We ran HSE06 on PtLaCl (space group No. 166) and found that its computed band gap is 1.41 eV.